Computed values

DD-RSH-CAM, as a correction to r2SCAN+rVV10 predicts that a (010)-oriented surface of SiTe (Cmc21, orthorhombic) has a surface DD-RSH-CAM electron affinity of 3.92 eV and a DD-RSH-CAM ionization potential of the most stable surface of 4.88 eV.